DFT results

Q: What does PET-OMat-S (machine-learned potential) give for Ge2Pd5PtSi (space group Pm)?
A: The cell volume (Z = 1) is 136.8 Å³.

Q: What does PBEsol give for Pb2ZrTiO6 (space group R3m)?
A: The cell volume V (hexagonal axes) is 399.0 Å³ and the number of atoms in the cell is 30.